## LiF
GW (G0W0@LDA) results
computed band gap: 14.08 eV
expt.: band gap 13.7 eV (rock salt, mostly low-temperature values)